Task: estimate the HSE06+D3(BJ) result for C8H10N2 (P21/c).
Answer: volume of the unit cell (Z = 2) 354.9 Å³ and volume per atom 8.872 Å³

Q: What does DFT (LDA) give for Ni2ZnSi2 (C2/m)?
A: The unit cell volume (Z = 2) is 131.7 Å³.

Task: estimate the HSEsol result for Ca7TiSn4Se16 (C2/m).
Answer: unit cell volume (56 atoms) 1508 Å³

Task: estimate the r2SCAN+rVV10 result for Zn3TeSe2 (Cc).
Answer: cell volume 581.5 Å³ and number of formula units Z 4

Q: What does r2SCAN+D3(BJ) give for SO2 (Fm-3m)?
A: The conventional cell volume is 114.9 Å³ and the number of atoms in the cell is 12.

Task: estimate the DFT (r2SCAN) result for Sc4Sb2AsTe (P2/m).
Answer: cell volume 193.2 Å³ and number of formula units Z 1

Task: estimate the DFT (r2SCAN) result for Mn2Fe2Co3 (Cm) (remark: doubtful).
Answer: volume of the conventional unit cell (Z = 2) 169.0 Å³ and volume per atom 12.07 Å³

Q: What does MS-PBEl give for BaSrPt2Ge6 (Amm2)?
A: The unit cell volume (20 atoms) is 420.4 Å³.

Q: What does r2SCAN+rVV10 give for CsSb4O6I (P6/mmm)?
A: The volume of the unit cell is 278.5 Å³, the number of formula units Z is 1 and the volume per atom is 23.21 Å³.

Task: estimate the rigid-ion Morse (force field) result for ordered Mg2Sn0.5Si0.5O4 (F-43m).
Answer: unit cell volume 603.1 Å³, number of atoms in the cell 56 and volume per atom 10.77 Å³

Q: What does MACE-MPA-0 (machine-learned potential) give for Sr2Pd4As3Pb (P-4m2)?
A: The unit cell volume (10 atoms) is 215.9 Å³.

Q: What does DFT (r2SCAN) give for Cs4TeHI (I4mm)?
A: The volume of the conventional unit cell (14 atoms) is 671.5 Å³ and the volume per atom is 47.96 Å³.

Task: estimate the DFT (r2SCAN) result for HfTiCN (R3m).
Answer: cell volume V (hexagonal axes, Z = 3) 131.6 Å³ and volume per atom 10.97 Å³

Task: estimate the r2SCAN+rVV10 result for NaInTe2 (Ibam).
Answer: volume of the conventional unit cell (Z = 4) 495.2 Å³ and volume per atom 30.95 Å³

Task: estimate the HSE06+D3 result for Fe2(SeO3)3 (iron(III) selenite) (P63/m) (remark: D3 may have made this false).
Answer: volume of the conventional unit cell 388.6 Å³, number of atoms in the cell 28 and volume per atom 13.88 Å³

Task: estimate the DFT (PBEsol) result for YIn2N3 (C2/c).
Answer: volume of the unit cell 316.1 Å³, number of formula units Z 4 and volume per atom 13.17 Å³

Q: What does DFT (PBEsol) give for Pt5Cu7 (Cmmm)?
A: The volume of the conventional unit cell (Z = 2) is 313.9 Å³ and the volume per atom is 13.08 Å³.

Task: estimate the PW91 result for HfMo2WN2 (P4mm).
Answer: cell volume (Z = 1) 76.33 Å³ and volume per atom 12.72 Å³

Q: What does DFT (PBEsol) give for Pd4Cd4Ag (Imm2)?
A: The unit-cell volume is 300.2 Å³, the number of atoms in the cell is 18 and the volume per atom is 16.68 Å³.

Q: What does DFT (r2SCAN) give for Sc3NiC4 (Immm)?
A: The volume of the conventional unit cell is 177.6 Å³ and the number of formula units Z is 2.

Q: What does DFT (r2SCAN) give for Ba2NiRh (R3m)?
A: The conventional cell volume (hexagonal axes) is 409.3 Å³ and the number of formula units Z is 3.

Q: What does hybrid DFT (HSE06) give for NaAgSc2O4 (P-3m1)?
A: The volume of the unit cell (Z = 1) is 101.9 Å³.

Q: What does r2SCAN+U give for LiFe2F6 (P1)?
A: The volume of the conventional unit cell is 410.4 Å³ and the number of formula units Z is 4.

Q: What does DFT (r2SCAN) give for Th2Hg3Sn3 (Pmmm)?
A: The unit cell volume (Z = 1) is 208.2 Å³.